Calculated properties

With r²SCAN with HSE06 band edges, we obtain for a substitutional In impurity at the Cd site in tetragonal AgCuCdSiS₄ in I-4 a number of unpaired electrons (q = +1) of 0.00, a number of unpaired electrons (q = 0) of 1 and a number of unpaired electrons (q = -1) of 0.00.

Calculations on tetragonal CuGa₂Al₂ in I4/mmm with vdW-DF-cx yield a V/N of 15.4 Å^3/atom.